First-principles data

r²SCAN+rVV10 predicts that C₁₀H₁₄B₂Cl₄CuN₂O₄ [P1̄, no. 2] has a heat of formation of -0.58 eV atom⁻¹.